Computed values

r2SCAN+rVV10 with HSE06 band edges gives PtTeSe/MoSeS bilayer a CBM of PtTeSe relative to MoSeS of -0.182 eV. r2SCAN+rVV10 with HSE06 band edges gives LaOBr/MoSTe bilayer a CBM of LaOBr relative to MoSTe of 0.855 eV. r2SCAN+rVV10 with HSE06 band edges predicts that CaI2 on InSe has a CBM of CaI$_{2}$ relative to InSe of 1.65 eV. r2SCAN+rVV10 with HSE06 band edges predicts that PtSTe/PtSSe bilayer has a CBM of PtSTe relative to PtSSe of 0.0313 eV. r2SCAN+rVV10 with HSE06 band edges predicts that Sb$_{2}$Te$_{3}$/GeI$_{2}$ bilayer has a CBM of Sb$_{2}$Te$_{3}$ relative to GeI$_{2}$ of -0.843 eV. r2SCAN+rVV10 with HSE06 band edges gives MgCl$_{2}$/MoSi$_{2}$N$_{4}$ bilayer a CBM of MgCl$_{2}$ relative to MoSi$_{2}$N$_{4}$ of 1.79 eV. r2SCAN+rVV10 with HSE06 band edges predicts that SnS/SnSe$_{2}$ bilayer (remark: unreliable, as it has next to no gap) has a CBM of SnS relative to SnSe$_{2}$ of 1.51 eV. r2SCAN+rVV10 with HSE06 band edges gives phosphorene on PtS2 a CBM of phosphorene relative to PtS$_{2}$ of 0.336 eV. r2SCAN+rVV10 with HSE06 band edges gives MoSeTe/MoSi$_{2}$N$_{4}$ bilayer a CBM of MoSeTe relative to MoSi$_{2}$N$_{4}$ of 0.230 eV. r2SCAN+rVV10 with HSE06 band edges gives PtTe$_{2}$/GaGeTe bilayer a CBM of PtTe$_{2}$ relative to GaGeTe of -0.106 eV. r2SCAN+rVV10 with HSE06 band edges gives Ca(OH)$_{2}$/SnSe$_{2}$ bilayer a CBM of Ca(OH)$_{2}$ relative to SnSe$_{2}$ of 3.99 eV. r2SCAN+rVV10 with HSE06 band edges gives antimonene/WSTe bilayer a CBM of antimonene relative to WSTe of -0.361 eV. r2SCAN+rVV10 with HSE06 band edges predicts that MoSe$_{2}$/WSeS bilayer has a CBM of MoSe$_{2}$ relative to WSeS of 0.154 eV. r2SCAN+rVV10 with HSE06 band edges gives InOCl/SnS bilayer a CBM of InOCl relative to SnS of -1.45 eV. r2SCAN+rVV10 with HSE06 band edges gives InOCl/HfNCl bilayer a CBM of InOCl relative to HfNCl of -0.384 eV. r2SCAN+rVV10 with HSE06 band edges predicts that WSeTe/In2Se3-oct bilayer (remark: unreliable, as it has next to no gap) has a CBM of WSeTe relative to In$_{2}$Se$_{3}$-oct of 1.578 eV.